Computed values

crystal, symmetry, method, zero-frequency electronic refractive index, high-frequency dielectric constant ε∞, optical constant n at 589 nm, long-wavelength birefringence, birefringence value (Δn) at λ = 589 nm, Abbe number (νd)
Gd(OH)2Br, "P21/m, No. 11", r2SCAN+rVV10 shifted to the HSE06 gap, 1.89, 3.58, 1.92, 0.060, 0.063, 46